CaCdAl8O14 (C2) (+1.5% [010] uniaxial strain) was studied in HSE06 hybrid DFT, where its theoretical E_g (direct) equals 5.107 eV.